Simulation summary

r2SCAN run on Bi₁₂O₃₆Sc₁₀SrZr (P1, no. 1) finished: volume of the conventional unit cell (Z = 1) = 840.6 Å³
HSE06+D3(BJ) run on Mo₃S₄Te₄Ti (P3m1, no. 156) finished: volume of the conventional unit cell = 239.7 Å³, number of formula units Z = 1, volume per atom = 19.97 Å³
r2SCAN run on As₃Ba₄Mg₄O₂P (Amm2, no. 38) finished: volume of the conventional unit cell (Z = 2) = 653.1 Å³
r2SCAN run on HfSnO4 (P4/mmm) finished: volume of the conventional unit cell (Z = 1) = 64.78 Å³